Calculated properties

Calculations on the (111) surface plane of L12 Co₃V (6.0-Å-thick slab) with DFT (PBEsol) (remark: doubtful) yield a net magnetic moment of 0.59 μB/atom.
With r2SCAN+U, we obtain for V₂PuRb₃O₈ (#164) a net magnetic moment of 0.36 μB/atom.
Calculations on Ni₁₂Fe₃Si (#123) with r2SCAN meta-GGA yield a net magnetic moment of 1.05 μB/atom.
Calculations on OsSrF₆ (#148) with WC yield a net magnetic moment of 0.25 μB/atom.
With r2SCAN+U, we obtain for CoAgTeO₆ (#9) a net magnetic moment of 0.00 μB/atom.
With r2SCAN meta-GGA, we obtain for Al₃Co₂Y (#63) a net magnetic moment of 0.00 μB/atom.
With MS0, we obtain for ZnCo₃Ca₂ (#166) (with the lattice vectors of Ca₂Rh₃Zn) a net magnetic moment of 0.76 μB/atom.
With r2SCAN meta-GGA, we obtain for Ag8Al (P-31m) a net magnetic moment of 0.00 μB/atom.
Calculations on SnGa₂MgN₄ (#121) with rev-vdW-DF2 yield a net magnetic moment of 0.00 μB/atom.
Calculations on ordered FeIn₀.₅Ga₁.₅Se₄ (#5) (spin-polarized, FM) with r2SCAN meta-GGA yield a net magnetic moment of 0.57 μB/atom.
With DFT (PBEsol), we obtain for Pd₂FeMn₃ (#123) a net magnetic moment of 1.88 μB/atom.
Calculations on NpYK₂Se₄ (#10) with r2SCAN+rVV10 yield a net magnetic moment of 0.50 μB/atom.
With r2SCAN+U, we obtain for NpGaAcO₆ (#149) a net magnetic moment of 0.11 μB/atom.
Calculations on NaMn₃C₄O₁₂ (#155) with r2SCAN+U yield a net magnetic moment of 0.70 μB/atom.
With optB88-vdW, we obtain for IrCr₃ (#223) (remark: in its own antiferromagnetic order) a net magnetic moment of 0.00 μB/atom.
With DFT-LDA, we obtain for TlU₂Se₆ (#71) (biaxial ε_∥ = +1.2%, (001) plane) (remark: doubtful: the k-mesh, or the interpolation on it, may be too coarse) a net magnetic moment of 0.39 μB/atom.
With r2SCAN+U+rVV10, we obtain for ferrous fluoroborate (Fe(BF₄)₂) (#12) a net magnetic moment of 0.00 μB/atom.
Calculations on GaZn₂O₂N (#36) with B3LYP yield a net magnetic moment of 0.00 μB/atom.
Calculations on Mg2TiGa (P4/mmm) with r2SCAN meta-GGA yield a net magnetic moment of 0.00 μB/atom.
With revPBE0, we obtain for CuFeAg₂P₂O₈ (#81) (-1.5% [001] uniaxial strain) (remark: doubtful: it relaxed to a cell whose proportions differ from the given one's by over 8%) a net magnetic moment of 0.36 μB/atom.
Calculations on GaZnTi₂ (#225) with r2SCAN meta-GGA yield a net magnetic moment of 0.21 μB/atom.
Calculations on Pt₆MnTa (#123) with r2SCAN meta-GGA yield a net magnetic moment of 0.62 μB/atom.
Calculations on Ni3OF5 (Pmn21) with r2SCAN+U yield a net magnetic moment of 0.00 μB/atom.
With BEEF-vdW, we obtain for Au₂U (#65) a net magnetic moment of 0.00 μB/atom.